First-principles data

YZn2Al2 (No. 139)
functional: DFT (PBEsol)
minimum optical phonon frequency ω_min at the Γ point (imaginary modes negative): 101.6 cm⁻¹
e-ph resistivity at 300 K (I ∥ ab): 10.01 micro-ohm cm
c-axis resistivity due to electron-phonon scattering at 300 K: 23.21 micro-ohm cm
λe-ph: 0.232
mean free path of electrons at 300 K: 15.93 nm

inverse Heusler Mn2FeAl, on the lattice of Mn2FeGa
functional: DFT (PBEsol)
remark: doubtful
minimum optical phonon frequency ω_min at the Γ point (imaginary modes negative): 196.5 cm⁻¹

Sb2SSeTe (No. 11), +2% biaxial strain in the (010) plane
functional: rVV10
minimum optical phonon frequency ω_min at the Γ point (imaginary modes negative): 35.15 cm⁻¹

Bi2STeCl2 (No. 156), +1% uniaxial strain along [0001]
functional: rVV10
minimum optical phonon frequency ω_min at the Γ point (imaginary modes negative): 21.20 cm⁻¹

ScNbS4 (No. 13)
functional: PET-MAD-S 1.6 (machine-learned potential)
minimum optical phonon frequency ω_min at the Γ point (imaginary modes negative): 87.98 cm⁻¹

BaSr3O4 (No. 221)
functional: DFT (PBEsol)
minimum optical phonon frequency ω_min at the Γ point (imaginary modes negative): 82.21 cm⁻¹
directionally averaged lattice thermal conductivity κL at 300 K: 3.966 W/(m K)
mean phonon thermal conductivity κph at 300 K, excluding phonon-isotope scattering: 3.972 W/(m K)

Zn2GeSiN4 (I-4)
functional: GAM
minimum optical phonon frequency ω_min at the Γ point (imaginary modes negative): 176.7 cm⁻¹
mean high-frequency relative permittivity: 5.295
isotropically averaged refractive index n(λ → ∞): 2.301
birefringence (ne − no): -0.012

AuCd-type MoIr, -3% uniaxial strain along [001]
functional: MACE-MPA-0 (machine-learned potential)
minimum optical phonon frequency ω_min at the Γ point (imaginary modes negative): 104.1 cm⁻¹

Ga5PBi3Sb (No. 160)
functional: PET-OMAD-S (machine-learned potential)
minimum optical phonon frequency ω_min at the Γ point (imaginary modes negative): 23.23 cm⁻¹

LaFeGe3 (I4mm), -0.75% biaxial strain in the (001) plane
functional: DFT (PBEsol)
minimum optical phonon frequency ω_min at the Γ point (imaginary modes negative): 107.3 cm⁻¹

PbInN (No. 129)
functional: DFT (PBEsol)
minimum optical phonon frequency ω_min at the Γ point (imaginary modes negative): -187.6 cm⁻¹

MoN2F4 (No. 2), at 4 GPa
functional: r²SCAN+rVV10
minimum optical phonon frequency ω_min at the Γ point (imaginary modes negative): 42.86 cm⁻¹